## TiNiGe2 (Pmn21)
PET-OMat-S (machine-learned potential) results
volume of the conventional unit cell (8 atoms): 119.6 Å³

## CoNiGeSi (P21)
SevenNet-0 (machine-learned potential) results
unit cell volume (8 atoms): 94.41 Å³

## Zr2Nb2C3 (R-3m)
r2SCAN results
volume of the unit cell (hexagonal axes, 21 atoms): 284.3 Å³

## AlRh₂Ca (P4/mmm, no. 123)
r2SCAN results
volume of the unit cell: 64.68 Å³
number of atoms in the cell: 4
volume per atom: 16.17 Å³

## Ni₇Mn (Fm3̄m, no. 225)
HSEsol results
cell volume V (Z = 4): 346.9 Å³

## AlInTe₃ (Cc, no. 9)
PBEsol results
unit cell volume (20 atoms): 662.6 Å³

## NpFeSr₂O₆ (P2₁/c, no. 14)
r2SCAN+U results
volume of the unit cell: 276.0 Å³
number of atoms in the cell: 20
volume per atom: 13.80 Å³

## LiAuAs2Te4 (C2/m)
r2SCAN+rVV10 results
conventional cell volume: 420.8 Å³
number of formula units Z: 2

## Sn₂IrRhTa₂ (I4̄2d, no. 122)
r2SCAN results
cell volume: 471.1 Å³
number of formula units Z: 4

## chalcopyrite BeCN₂
r2SCAN results
unit cell volume (16 atoms): 97.60 Å³

## Re₅As₄ (I4/m, no. 87)
PBE results
unit cell volume: 306.5 Å³
number of formula units Z: 2
volume per atom: 17.03 Å³

## In₃GaP₃Sb (Cm, no. 8)
r2SCAN results
volume of the conventional unit cell: 423.6 Å³
number of formula units Z: 2